{"compound": "Ca2MgAl2", "space_group": "Immm", "method": "r²SCAN", "cell volume per atom [Å³ per atom]": 26.7}
{"compound": "CdHgS2", "space_group": "#160", "method": "r²SCAN", "cell volume per atom [Å³ per atom]": 25.7}
{"compound": "RbHS", "space_group": "#11", "method": "r²SCAN", "cell volume per atom [Å³ per atom]": 26.6}
{"compound": "PtPdNi2Si2", "space_group": "#156", "method": "PET-OMat-S (machine-learned potential)", "cell volume per atom [Å³ per atom]": 13.4}
{"compound": "Tl3BiPu3Se8", "space_group": "#166", "method": "r2SCAN+rVV10", "cell volume per atom [Å³ per atom]": 31.0}
{"compound": "Ba2AlGa3Te8", "space_group": "#111", "method": "N12", "cell volume per atom [Å³ per atom]": 34.6}
{"compound": "Co2NiSn", "space_group": "#123", "method": "MACE-MPA-0 (machine-learned potential)", "remark": "doubtful: it relaxed to a cell whose proportions differ from the given one's by over 8%", "cell volume per atom [Å³ per atom]": 12.9}
{"compound": "HgSbO3", "space_group": "#12", "method": "HSE06", "cell volume per atom [Å³ per atom]": 18.3}
{"compound": "CsNa2CrH6", "space_group": "#58", "method": "r²SCAN", "cell volume per atom [Å³ per atom]": 14.2}
{"compound": "CuMg2AlTe4", "space_group": "I-42m", "method": "GGA-PBEsol", "cell volume per atom [Å³ per atom]": 29.9}
{"compound": "PNO2F6", "space_group": "C2/m", "system": "at 2 GPa", "method": "rVV10", "cell volume per atom [Å³ per atom]": 11.0}
{"compound": "IrZn8Ga2", "space_group": "C2/m", "method": "r²SCAN", "cell volume per atom [Å³ per atom]": 15.3}
{"compound": "TaRh2B4", "space_group": "#71", "method": "HSE12", "cell volume per atom [Å³ per atom]": 9.3}
{"compound": "MgAg2SnSe4", "space_group": "#111", "system": "ε_[001] = -3%, uniaxial", "method": "r²SCAN", "cell volume per atom [Å³ per atom]": 27.2}
{"compound": "chalcopyrite ZnSnSb2", "system": "ε_[100] = +1.5%, uniaxial", "method": "r²SCAN", "cell volume per atom [Å³ per atom]": 31.7}
{"compound": "Ga4AlAs5", "space_group": "#82", "method": "LDA", "cell volume per atom [Å³ per atom]": 22.2}